Compound  Symmetry  Functional  Result
SrCaPd  P2₁/c  DFT (r2SCAN)  E_above_hull 25 meV per atom; E_coh per atom 3.14 eV/atom; density of states at the Fermi level 0.48 per eV per atom; γ_band 3.39 mJ/(mol K²); mass density 4.08 g/cm3
Sr₄Al₆O₁₂Te  I4̄3m  DFT (r2SCAN)  isochoric heat capacity CV at T = 50 K 97 J/(mol K); isochoric heat capacity CV at T = 100 K 200 J/(mol K); isochoric heat capacity CV at T = 200 K 334 J/(mol K); isochoric heat capacity CV at T = 298 K 414 J/(mol K); isochoric heat capacity CV at T = 600 K 518 J/(mol K); isochoric heat capacity CV at T = 1000 K 552 J/(mol K)
Nb₆GaSn  Pm3̄  DFT (r2SCAN)  E_above_hull 38 meV per atom; E_coh per atom 5.80 eV/atom; density of states at the Fermi level 1.16 per eV per atom; γ_band 21.84 mJ/(mol K²); mass density 8.63 g/cm3; DFT+SOC formation energy -0.216 eV/atom
CaCo2Ga  P63/mmc  DFT (r2SCAN)  E_above_hull 105 meV per atom; E_coh per atom 3.76 eV/atom; density of states at the Fermi level 0.36 per eV per atom; γ_band 3.40 mJ/(mol K²); mass density 5.02 g/cm3